DFT results

[r2SCAN] YAuO₂ (space group R3̄m): average volume per atom = 16.5 Å^3/atom
[r2SCAN+rVV10] P4/nmm SnO(001) on Fm-3m MgO(100): work of separation (WoS) = 0.29 J/m2, shortest interatomic distance across the interface = 3.51 Å, interface dipole barrier = 0.00 eV
[r2SCAN+U+rVV10] FeTe₃O₇Cl (space group P2₁/c): energy above the convex hull = 10 meV atom⁻¹, mass per unit volume = 4.87 g cm⁻³, formation energy E_f calculated with spin–orbit coupling (SOC) = -1.223 eV atom⁻¹
[r2SCAN+rVV10] AgCuCdAlSe₄ (space group I4̄): average volume per atom = 24.1 Å^3/atom
[r2SCAN] Ba₄SrTa₃O₁₂ (space group Im3̄m): real part ε_1 of the complex permittivity for 633 nm light = 2.9, imaginary part of the dielectric function at 633 nm = 0.35
[HSE06] Cs₃Rb₂KI₆ (space group C2/m): computed E_g^dir = 4.93 eV, bandgap calculated with spin–orbit coupling (SOC) = 4.60 eV, computed minimum vertical band gap in the presence of SOC = 4.60 eV
[r2SCAN+rVV10] C₂H₄AlCl₄Cu (space group Pna2₁): electron occupation of the 3d subshell per copper atom = 9.7, occupied Cu 3d band centre relative to the VBM = -0.59 eV, electron occupation of the 3p subshell per aluminum atom = 1.5, electron occupation of the 2p subshell per carbon atom = 3.3, electron occupation of the 1s subshell per hydrogen atom = 0.7, occupied H 1s band centre relative to the VBM = -5.75 eV
[LAK] α-NaAlO₂: average volume per atom = 9.4 Å^3/atom